{"compound": "Zr2O", "space_group": "P-31m", "system": "(10-10) surface", "method": "r2SCAN", "surface formation energy [J/m2]": 1.9}
{"compound": "Fe9Ti7O24", "space_group": "P1", "system": "(111) surface", "method": "r²SCAN+U", "remark": "may be polar", "surface formation energy [J/m2]": 1.0}